First-principles data

According to HSE06 + spin-orbit coupling, electrons in CuGa3As2Se2 in P-4m2 has a maximum PF/τ at 300 K with a Seebeck coefficient of at least 100 μV/K in magnitude of 1.1 ×10¹⁰ W/(m K² s) and a maximum PF/τ at 600 K with a Seebeck coefficient of at least 100 μV/K in magnitude of 3.7 ×10¹⁰ W/(m K² s). According to r²SCAN+rVV10, tetragonal CoPt (101) grown on cubic Mg2Sn (111) (remark: this method failed a lab check: work of separation) has an ideal work of separation of 2.14 J/m^2. According to DFT (r2SCAN), Mn2SrSiGe in Cmcm, no. 63 has an average DOS within approximately ±0.4 eV of the Fermi level of 0.413 states/eV per atom, a DOS spin polarization near E_F of -4.62 %, an arithmetic mean of the Voigt and Reuss shear moduli of 50.98 GPa, a Hill-averaged Young's modulus of 120.7 GPa, a largest on-site spin moment of 3.965 μ_B and an energy of mixing ΔE_mix (reference states: SrMn2Ge2 and SrMn2Si2, both in space group I4/mmm) of 0.588 meV/atom. According to DFT-PBEsol, InSc2SbO6 in R3, no. 146 has a static ε_r of 36.1. According to r²SCAN+U, RhCoYb2O6 in C2/m, no. 12 has a m_e* at 12° from a of 33 m_e. Experiment gives Hf3N4 (cubic (c-Hf3N4), I-43d) a density of 13.06 g/cm³. According to DFT (r2SCAN), Hf3N4 in Pnma, no. 62 has a D_calc of 12.19 g/cm3, an energy above the convex hull of competing phases of 78 meV/atom and a cohesive energy of the solid of 7.26 eV atom⁻¹. According to hybrid DFT (HSE06), the V_O-W_Hf associate in ordered Hf0.5Zr0.5O2 in Pc, no. 7 (long-range-ordered alloy) (remark: some electrons of W_Hf–v_O(-4) may be the host's own) has a total magnetic moment in charge state -4 of 0 μ_B. At the r²SCAN+U level, La2CuFeO6 in R-3 shows a hole eff. mass (ab plane) of 0.55 m_e and a c-axis hole effective mass of 0.67 m_e. At the r²SCAN+rVV10 level, La4N2S3 in C2/m shows an electron DOS effective mass of 1.5 m_e, an effective density of states in the conduction band at 300 K of 4.7e+19 cm^-3, a spacing of the two lowest CBs of 1.00 eV, an effective mass (holes) of 1.7 m_e, a density of states effective mass of holes of 2.2 m_e and a 300 K effective density of valence-band states N_V of 8.2e+19 cm^-3. According to hybrid DFT (HSE06), PtYP in P-6m2, no. 187 has a theoretical E_g^SOC of 0.00 eV. At the hybrid DFT (HSE06) level, the Mg_Si-Cl_C associate in 4H-SiC (remark: at or just beyond a band edge in HSE06) shows an ε(1+/2+) − E_v of 0.00 eV and an E_c − ε(1+/2+) of 3.14 eV. At the hybrid DFT (HSE06) level, Cu5Nb in F-43m, no. 216 shows an average DOS within approximately ±0.2 eV of the Fermi level of 0.339 states/eV per atom. At the DFT (r2SCAN) level, MnSrPoO6 in P312, no. 149 shows a number of electrons in occupied 3d states per Mn atom of 4.8, an occupied Mn 3d band centre relative to the VBM of -2.76 eV, a number of electrons in occupied 6p states per Po atom of 1.3, an occupied Po 6p band centre relative to the VBM of -4.62 eV, a number of electrons in occupied 2p states per O atom of 5.0 and an occupied O 2p band centre relative to the VBM of -2.12 eV. At the r²SCAN+rVV10 level, Cu2CeBa2Te5 in C2/m, no. 12 shows a compression modulus of 40 GPa. According to r²SCAN with HSE06 band edges, Zr_Sc in GaScMgO4 in Imma, no. 74 (remark: further charges may be stable) has an ε(0/1+) − E_v of 4.33 eV and an E_c − ε(0/1+) of 0.45 eV. According to DFT (r2SCAN), Zn3Ag2Pd in Cmmm, no. 65 has a Bader partial charge averaged over Pd sites of -0.58 e, a Bader partial charge averaged over Ag sites of -0.27 e and a Bader partial charge averaged over Zn sites of 0.37 e.